Q: What does PBE give for Cu3NiIr2 in P-3m1 (remark: another spin order may be lower)?
A: The total magnetic moment per formula unit is 1.15 μB.

Q: What does r²SCAN+rVV10 give for BeZn3Te4 in Cmcm?
A: The total magnetic moment per formula unit is 0.00 μB.

Task: estimate the r²SCAN+rVV10 result for EuSO4 (europium(II) sulfate) in P4/n.
Answer: total magnetic moment per formula unit 7.00 μB

Q: What does r2SCAN give for SmNaTl2Cl6 in Fm-3m (remark: another spin order may be lower)?
A: The total magnetic moment per formula unit is 5.0 μB.

Q: What does LDA give for CuNi8 in I4/mmm?
A: The total magnetic moment per formula unit is 4.32 μB.

Task: estimate the r2SCAN result for WMnCo2 in Fm-3m.
Answer: total magnetic moment per formula unit 6.69 μB

Task: estimate the r2SCAN result for Os4Ta3Li in I41/amd.
Answer: total magnetic moment per formula unit 0.00 μB

Q: What does r2SCAN give for PtCo2Fe3 in P-3m1 (remark: another spin order may be lower)?
A: The total magnetic moment per formula unit is 13.63 μB.

Task: estimate the r2SCAN result for NiCoV2Si2 in P-4m2 (remark: another spin order may be lower).
Answer: total magnetic moment per formula unit 1.00 μB

Task: estimate the HSE06 result for VMg4O5 in R-3m.
Answer: total magnetic moment per formula unit 0.00 μB

Task: estimate the r2SCAN result for RbLiRuF6 in P312.
Answer: total magnetic moment per formula unit 2.00 μB

Task: estimate the r2SCAN result for Ti2Mn2CoS8 in C2/m.
Answer: total magnetic moment per formula unit 9.00 μB